DFT results

Q: What does mBJ give for monoclinic InAlO3 [#12]?
A: The electron effective mass m* is 0.39 mₑ.

Task: estimate the r2SCAN meta-GGA result for InAlAs2 (001) with a Ni2In3 overlayer.
Answer: specific interface energy γi 0.92 J m-2

Q: What does HSE06 hybrid DFT give for tetragonal ScBa2O3F [#107]?
A: The computed minimum direct energy gap is 5.24 eV and the computed energy gap including spin-orbit interaction is 5.05 eV.

Q: What does DFT (PBEsol) give for cubic Ni5Nb [#216]?
A: The V/N is 11.5 Å^3/atom.

Task: estimate the r2SCAN meta-GGA result for MnP-type MoAs.
Answer: formation energy -0.27 eV per atom

Task: estimate the r²SCAN+rVV10 with HSE06 band edges result for a Zn_Ga center in defect chalcopyrite Ga2ZnTe4 (2c position, (x, y, z) = (0, 0.5, 0.25)).
Answer: (−1/0) acceptor level above the valence band 0.05 eV and (−1/0) acceptor level below the conduction band 1.76 eV

Task: estimate the r²SCAN+rVV10 result for BaSrIrCu [R3m].
Answer: occupation n_5p per Ba atom 6.0, occupied Ba 5p band centre relative to EF -13.69 eV, occupation n_5d per Ir atom 8.7, occupied Ir 5d band centre relative to EF -1.91 eV, occupation n_3d per Cu atom 9.7 and occupied Cu 3d band centre relative to EF -2.98 eV

Task: estimate the DFT (HSE06) result for FeAlCrO4 [Imma].
Answer: energy gap Eg of the HSE06 starting point for one-shot GW 2.96 eV

Q: What does r2SCAN meta-GGA give for monoclinic La2Ge2Si [#12]?
A: The occupation n_4p per Ge atom is 2.8, the occupied Ge 4p band centre relative to EF is -2.80 eV, the occupation n_3p per Si atom is 2.7 and the occupied Si 3p band centre relative to EF is -3.60 eV.

Q: What does r²SCAN+rVV10 give for monoclinic N2H8NbOF5 [#15]?
A: The occupation n_2p per N atom is 4.2, the N 2p-band center vs. VBM (occupied states) is -5.84 eV, the occupation n_1s per H atom is 0.4, the H 1s-band center vs. VBM (occupied states) is -5.94 eV, the occupation n_4d per Nb atom is 2.3 and the Nb 4d-band center vs. VBM (occupied states) is -3.03 eV.

Task: estimate the r²SCAN+rVV10 with HSE06 band edges result for a V_S center in monoclinic C8H7KO2S [#14].
Answer: no. of unpaired e⁻ (charge +2) 0.00, no. of unpaired e⁻ (charge +1) 1 and no. of unpaired e⁻ (charge 0) 0.00

Q: What does r2SCAN meta-GGA give for orthorhombic GaMgON [#29] (600 K)?
A: The intragranular κ_lat along the a axis (grain size 100 nm) is 13 W m-1 K-1, the lattice thermal conductivity κL of an individual 100 nm crystallite along the b axis is 10 W m-1 K-1 and the c-axis κph within one 100 nm crystallite is 18 W m-1 K-1.